Within HSE06, Sr₃SiO₅ (tristrontium silicate) (space group P4/ncc) is found to have a unit cell volume (Z = 4) of 532.1 Å³.

L21 FeCo₂Ge was studied in PBEsol, where its cell volume V equals 181.9 Å³ and its number of atoms in the cell equals 16.